{"compound": "SrTiO3", "space_group": "R-3c", "system": "Ti on Sr's site", "method": "HSE06", "remark": "further charges may be stable; By its imaginary polar vibration the perfect crystal would distort at 0 K, and these numbers are for the undistorted form", "trap level E_t − E_v (+2/+1) [eV]": 2.60, "trap depth E_c − E_t (+2/+1) [eV]": 0.80}
{"compound": "TaScO₄", "space_group": "Pnc2, orthorhombic", "system": "Sc on the Ta site", "method": "HSE06", "trap level E_t − E_v (+2/+1) [eV]": 0.65, "trap depth E_c − E_t (+2/+1) [eV]": 4.59, "trap level E_t − E_v (-1/-2) [eV]": 1.36, "trap depth E_c − E_t (-1/-2) [eV]": 3.88}
{"compound": "Ba₂YC₂O₆F₃", "space_group": "Pbcn, orthorhombic", "system": "Mg at the Y position", "method": "HSE06", "remark": "further charges may be stable", "trap level E_t − E_v (0/-1) [eV]": 1.07, "trap depth E_c − E_t (0/-1) [eV]": 6.29}
{"compound": "α-Ga4GeO8", "space_group": "C2/m", "system": "Mg on Ga's site, site 4i at 0.24 0 0.64", "method": "DD-RSH-CAM", "remark": "further charges may be stable", "trap level E_t − E_v (0/-1) [eV]": 2.37, "trap depth E_c − E_t (0/-1) [eV]": 3.58}
{"compound": "LiBeN", "space_group": "P21/c", "system": "C on N's site", "method": "r²SCAN with HSE06 band edges", "trap level E_t − E_v (0/-1) [eV]": 2.07, "trap depth E_c − E_t (0/-1) [eV]": 1.83}
{"compound": "Tb2S3", "space_group": "Pnma", "system": "interstitial Li", "method": "r²SCAN with HSE06 band edges", "remark": "Its formation energy is below zero at every Fermi level, so either the crystal takes up this defect in bulk, or a competing phase that would limit it isn't listed; 4f levels left out", "trap level E_t − E_v (+1/0) [eV]": 1.30, "trap depth E_c − E_t (+1/0) [eV]": 0.02}
{"compound": "double perovskite Ca₂NaIO₆", "system": "O vacancy, reduced coordinates (0.18, 0.17, 0.45), position 4e", "method": "DD-RSH-CAM", "remark": "further charges may be stable", "trap level E_t − E_v (+2/+1) [eV]": 3.45, "trap depth E_c − E_t (+2/+1) [eV]": 3.64, "trap level E_t − E_v (+1/0) [eV]": 3.71, "trap depth E_c − E_t (+1/0) [eV]": 3.38}
{"compound": "InBi₂AgS₅", "space_group": "Cmc2₁, orthorhombic", "system": "In on the Bi site, position 4a, x/a = 0, y/b = 0.35, z/c = 0.28", "method": "DD-RSH-CAM", "remark": "further charges may be stable", "trap level E_t − E_v (0/-1) [eV]": 1.19, "trap depth E_c − E_t (0/-1) [eV]": 0.85, "trap level E_t − E_v (-1/-2) [eV]": 1.29, "trap depth E_c − E_t (-1/-2) [eV]": 0.75}